{"formula": "MnAu6Al", "sg": "I4/mmm", "xc": "DFT-r2SCAN", "elastic stiffness C11 [GPa]": 200, "elastic stiffness C12 [GPa]": 84.3, "elastic stiffness C13 [GPa]": 143, "elastic stiffness C33 [GPa]": 150, "elastic stiffness C44 [GPa]": 52.6, "elastic stiffness C66 [GPa]": 3.9}